First-principles data

With HSE06+SOC, we obtain for the junction between Ge and Cd0.1875Zn0.8125S, pseudomorphic on ZnS0.75Te0.25(110) (remark: this method failed a lab check: barrier for electrons) a conduction band discontinuity ΔE_c (positive if higher in Cd0.1875Zn0.8125S) of 0.067 eV. Calculations on CdTe/Cd0.3125Mg0.6875Te on CdTe(001) with HSE06+SOC yield a conduction band discontinuity ΔE_c (positive if higher in Cd0.3125Mg0.6875Te) of 0.618 eV, a valence band discontinuity ΔE_v (positive if higher in CdTe) of 0.429 eV, a calculated band gap of CdTe of 1.27 eV and a calculated band gap of Cd0.3125Mg0.6875Te of 2.31 eV. With HSE06+SOC, we obtain for the junction between Al0.8125Ga0.1875As0.6875P0.3125 and GaP0.1875As0.8125, pseudomorphic on GaAs(001) a conduction band discontinuity ΔE_c (positive if higher in GaP0.1875As0.8125) of 0.062 eV, a valence band discontinuity ΔE_v (positive if higher in Al0.8125Ga0.1875As0.6875P0.3125) of -0.521 eV, a calculated band gap of Al0.8125Ga0.1875As0.6875P0.3125 of 1.918 eV and a calculated band gap of GaP0.1875As0.8125 of 1.459 eV. Calculations on GaSb/In0.0625Al0.9375As on In0.54Al0.46As(001) with HSE06+SOC yield a conduction band discontinuity ΔE_c (positive if higher in In0.0625Al0.9375As) of -0.245 eV, a valence band discontinuity ΔE_v (positive if higher in GaSb) of 1.24 eV, a calculated band gap of GaSb of 0.653 eV and a calculated band gap of In0.0625Al0.9375As of 1.65 eV. Calculations on the junction between Ga0.4375In0.5625As and Al0.5625In0.4375As, pseudomorphic on InP(001) with HSE06+SOC yield a conduction band discontinuity ΔE_c (positive if higher in Al0.5625In0.4375As) of 0.624 eV, a valence band discontinuity ΔE_v (positive if higher in Ga0.4375In0.5625As) of 0.303 eV, a calculated band gap of Ga0.4375In0.5625As of 0.601 eV and a calculated band gap of Al0.5625In0.4375As of 1.53 eV. Calculations on Ba0.5Sr0.5Zr0.25Ti0.75O3/PbTiO3 on SrTiO3(001) with a dielectric-dependent hybrid+SOC (remark: this method failed a lab check: barrier for electrons) yield a conduction band discontinuity ΔE_c (positive if higher in PbTiO3) of 0.002 eV. Calculations on the junction between Zn0.5Hg0.5Te and MgTe, pseudomorphic on Zn0.5Hg0.5Te(110) with HSE06+SOC yield a conduction band discontinuity ΔE_c (positive if higher in MgTe) of 1.40 eV, a valence band discontinuity ΔE_v (positive if higher in Zn0.5Hg0.5Te) of 0.882 eV, a calculated band gap of Zn0.5Hg0.5Te of 0.709 eV and a calculated band gap of MgTe of 2.99 eV. With a dielectric-dependent hybrid+SOC, we obtain for the junction between BaGe0.5Sn0.5O3 and Na0.5K0.5TaO3, pseudomorphic on SrTiO3(001) (remark: this method failed a lab check: barrier for electrons) a conduction band discontinuity ΔE_c (positive if higher in Na0.5K0.5TaO3) of 1.334 eV.